| compound | symmetry | functional | result |
|---|---|---|---|
| Ba2Pt4AgIn3 | P-4m2 | r²SCAN | n(Ba 5p) per atom summed over filled states 6.0; mean energy of the filled barium 5p states measured from the Fermi level -13.53 eV; n(Pt 5d) per atom summed over filled states 9.2; mean energy of the filled platinum 5d states measured from the Fermi level -2.81 eV; n(Ag 4d) per atom summed over filled states 9.8; mean energy of the filled silver 4d states measured from the Fermi level -4.51 eV |
| hexagonal Sc3Ru3GeP2 | P-62m, #189 | r²SCAN | n(Sc 3d) per atom summed over filled states 1.9; mean energy of the filled scandium 3d states measured from the Fermi level -2.68 eV; n(Ru 4d) per atom summed over filled states 7.5; mean energy of the filled ruthenium 4d states measured from the Fermi level -2.49 eV; n(Ge 4s) per atom summed over filled states 1.3; mean energy of the filled germanium 4s states measured from the Fermi level -9.99 eV |